r²SCAN+rVV10 predicts that a (010)-oriented H5As3O10 surface (P-1) (outermost layer H, subsurface O and H) has a cleavage energy per unit area of 39.0 meV/Å^2 and a mean in-plane tensile surface stress of 0.1 N/m.
r²SCAN+rVV10 gives a (0001)-oriented Sn3IrS8 surface (R-3m) (outermost layer S, subsurface 3 S) a cleavage energy per unit area of 20.7 meV/Å^2 and a mean in-plane tensile surface stress of 0.3 N/m.
r²SCAN+rVV10 predicts that a (0001)-oriented β-InSe surface (outermost layer Se, subsurface In) has a cleavage energy per unit area of 15.9 meV/Å^2 and a mean in-plane tensile surface stress of 0.1 N/m.
r²SCAN+rVV10 predicts that a (010)-oriented SmBr3 surface (Cmcm) (outermost layer Br, subsurface 2 Br) (remark: 4f levels left out) has a cleavage energy per unit area of 16.2 meV/Å^2 and a mean in-plane tensile surface stress of 0.1 N/m.